Computed values

[DFT-r2SCAN] barium borophosphate (No. 154): K/μ = 1.91, longitudinal wave speed c_L = 6.01 km/s, S-wave velocity V_S = 3.34 km/s, Debye sound velocity v_D = 3.72 km/s, Debye temperature T_D = 473 K, minimum lattice contribution to the thermal conductivity = 1.3 W/(m K)
[DFT-r2SCAN] BaPd2InSi (P4/nmm) (remark: metallic, and in good metals electrons carry most of the heat): K/μ = 4.21, longitudinal wave speed c_L = 3.78 km/s, S-wave velocity V_S = 1.61 km/s, Debye sound velocity v_D = 1.82 km/s, Debye temperature T_D = 193 K, minimum lattice contribution to the thermal conductivity = 0.50 W/(m K)
[DFT-r2SCAN] La2PdPtZn4 (Amm2) (remark: metallic, and in good metals electrons carry most of the heat): K/μ = 3.73, longitudinal wave speed c_L = 3.49 km/s, S-wave velocity V_S = 1.55 km/s, Debye sound velocity v_D = 1.75 km/s, Debye temperature T_D = 192 K, minimum lattice contribution to the thermal conductivity = 0.50 W/(m K)
[r²SCAN+rVV10] Bi(NO3)3 (P21/c): K/μ = 2.36, longitudinal wave speed c_L = 2.97 km/s, S-wave velocity V_S = 1.55 km/s, Debye sound velocity v_D = 1.73 km/s, Debye temperature T_D = 220 K, minimum lattice contribution to the thermal conductivity = 0.62 W/(m K)
[DFT-r2SCAN] lithium tantalate (No. 2): K/μ = 2.12, longitudinal wave speed c_L = 4.47 km/s, S-wave velocity V_S = 2.40 km/s, Debye sound velocity v_D = 2.68 km/s, Debye temperature T_D = 347 K, minimum lattice contribution to the thermal conductivity = 0.97 W/(m K); vs experiment: LiTaO3 (R3c): longitudinal speed of sound = 6.19 km/s (acoustic velocity for backward Brillouin scattering), Debye temperature = 504 K (single crystal, from elastic constants, tantalum-rich crystal, from measured elastic constants); LiTaO3 (trigonal, R3c): transverse speed of sound = 3.514 km/s (298 K, Hill average of measured adiabatic single-crystal elastic constants)
[DFT-r2SCAN] Ni2CoSb6 (No. 162) (remark: metallic, and in good metals electrons carry most of the heat): K/μ = 1.42, longitudinal wave speed c_L = 4.89 km/s, S-wave velocity V_S = 2.95 km/s, Debye sound velocity v_D = 3.26 km/s, Debye temperature T_D = 353 K, minimum lattice contribution to the thermal conductivity = 0.79 W/(m K)
[r²SCAN+rVV10] DySI (No. 59): K/μ = 1.44, longitudinal wave speed c_L = 2.85 km/s, S-wave velocity V_S = 1.71 km/s, Debye sound velocity v_D = 1.89 km/s, Debye temperature T_D = 174 K, minimum lattice contribution to the thermal conductivity = 0.33 W/(m K)
[r²SCAN+rVV10] WTe3 (No. 14): K/μ = 1.92, longitudinal wave speed c_L = 2.81 km/s, S-wave velocity V_S = 1.56 km/s, Debye sound velocity v_D = 1.74 km/s, Debye temperature T_D = 171 K, minimum lattice contribution to the thermal conductivity = 0.36 W/(m K)
[DFT-r2SCAN] LiCu2F6 (P42/mnm): K/μ = 2.76, longitudinal wave speed c_L = 5.45 km/s, S-wave velocity V_S = 2.70 km/s, Debye sound velocity v_D = 3.03 km/s, Debye temperature T_D = 411 K, minimum lattice contribution to the thermal conductivity = 1.3 W/(m K)
[DFT-r2SCAN] Rh3Zn2Ga (Cmmm) (remark: metallic, and in good metals electrons carry most of the heat): K/μ = 2.19, longitudinal wave speed c_L = 5.55 km/s, S-wave velocity V_S = 2.96 km/s, Debye sound velocity v_D = 3.30 km/s, Debye temperature T_D = 415 K, minimum lattice contribution to the thermal conductivity = 1.1 W/(m K)
[DFT-r2SCAN] La3IrAl3Sn2 (P-62m) (remark: metallic, and in good metals electrons carry most of the heat): K/μ = 1.69, longitudinal wave speed c_L = 4.35 km/s, S-wave velocity V_S = 2.50 km/s, Debye sound velocity v_D = 2.78 km/s, Debye temperature T_D = 284 K, minimum lattice contribution to the thermal conductivity = 0.61 W/(m K)
[r²SCAN+rVV10] HfMnSe4 (No. 10): K/μ = 1.61, longitudinal wave speed c_L = 3.09 km/s, S-wave velocity V_S = 1.80 km/s, Debye sound velocity v_D = 2.00 km/s, Debye temperature T_D = 209 K, minimum lattice contribution to the thermal conductivity = 0.46 W/(m K)